Simulation summary

## W$_5$Si$_3$ on a Si (111) substrate, with segregated Ca
r2SCAN meta-GGA results
interface energy E$_{int}$: 1.16 J/m²

## SrGe on a SiGe (110) substrate
r2SCAN meta-GGA results
interface energy E$_{int}$: 0.62 J/m²

## La$_2$Sb on an AlN (10-10) substrate
r2SCAN meta-GGA results
interface energy E$_{int}$: 0.90 J/m²

## LaSi on a Ga$_2$AsSb (001) substrate
r2SCAN meta-GGA results
interface energy E$_{int}$: -0.46 J/m²

## ZrVSi on a 4H-SiC (0001) substrate
r2SCAN meta-GGA results
interface energy E$_{int}$: 1.85 J/m²

## Cr3Si on Si(111), with segregated Ga
r2SCAN meta-GGA results
interface energy E$_{int}$: 1.49 J/m²

## Ta$_2$AlC on a Ge (110) substrate
r2SCAN meta-GGA results
interface energy E$_{int}$: 0.54 J/m²

## ScGa on a 3C-SiC (100) substrate
r2SCAN meta-GGA results
interface energy E$_{int}$: 1.71 J/m²